Q: What does PBEsol give for chalcopyrite CuAlS2?
A: The volume of the conventional unit cell (Z = 4) is 288.8 Å³.